Simulation summary

[PBE+U] CoRh3O6 (Amm2) (remark: another spin order may be lower): net magnetic moment = 2.59 μB/formula unit
[r2SCAN+U] NiFeF6 (P-1): net magnetic moment = 0.00 μB/formula unit